Formula	Symmetry	System	Theory	Remark	Total magnetic moment per atom [μB/atom]
Li2MnScSe4	P2/m	-	AM05	-	0.50
Tb3Fe2Si3	Cmcm	-	r2SCAN meta-GGA	4f moments left out	0.00
Pt6TaV	P4/mmm	-	r2SCAN meta-GGA	-	0.27
Na5O4Y	Pbca	-	r2SCAN meta-GGA	-	0.00
CsSrI3 (cesium strontium iodide)	Cmcm	-	r2SCAN meta-GGA	-	0.00
Ag8Ga6GeMnO8S8	P1	-	r2SCANh	the magnetic order is undecided	0.16
Ba3O9UZr2	P-3m1	-	r2SCAN+U	-	0.13
IrF4 (iridium(IV) fluoride)	Fdd2	+0.5% biaxial strain in the (100) plane	r2SCAN meta-GGA	-	0.20
Ni6VZn5	Cmmm	-	r2SCAN meta-GGA	-	0.00
Ba3FeO6Sb2	P-3m1	-	rMS-RPBEl	-	0.35
Ba6Cu3O11Y	Cm	-	r2SCAN meta-GGA	-	0.00
BaCu3O12Pd4	Im-3	-	r2SCAN+U	-	0.15
Zr3Co2Rh	P4/mmm	-	r2SCAN meta-GGA	-	0.42
CoP2SrV	I-4m2	-	r2SCAN meta-GGA	-	0.44
Ta14NbSn	Cmmm	-	r2SCAN meta-GGA	-	0.00
SbSe2Tl	P-1	-	r2SCAN+rVV10	-	0.00
Bi5Sn3Tb	P2/m	-	r2SCAN+rVV10	4f moments left out	0.00
MgCrF5	C2/c	spins parallel	DFT-LDA	-	0.43
Cr2MgO10P2	Fddd	-	r2SCAN+U	-	0.27
SrCu4O3	I41/amd	-	r2SCAN meta-GGA	-	0.00
Cs3F7Os	P4/mbm	-	r2SCAN meta-GGA	-	0.18
Co5Fe6Mn	Cmmm	-	r2SCAN meta-GGA	-	2.44
O4TaV	P2/c	-	r2SCAN+U	-	0.00
CuNpOP	P4/nmm	-	DFT (PBEsol)	-	0.76
zircon-type ScVO4	I41/amd	-	r2SCAN+rVV10	-	0.00
Ga3Mn6V	P21/m	-	r2SCAN meta-GGA	-	1.13
CrCuF6	R-3	-	r2SCAN+U	-	0.12
AuCo2Se4	Fd-3m	-	r2SCAN meta-GGA	-	0.00
Ag2Au6Mn	C2/m	+2.4% biaxial strain in the (100) plane	LDA (VWN)	-	0.47
Na2CeSnCl8	P2/m	-	r2SCAN+rVV10	-	0.12
Co2CuGe2	Pmma	-	r2SCAN meta-GGA	-	0.18
O13Te5Y2	P-1	-	HSE06 hybrid DFT	-	0.00